Calculated properties

Task: estimate the r2SCAN result for the (211) Nb6InBi surface in Pm-3, no. 200 (remark: on (211), with the saddle 0.60 eV below the gas).
Answer: H2O dissociation barrier starting from the gas-phase molecule at the r2SCAN level 0.00 eV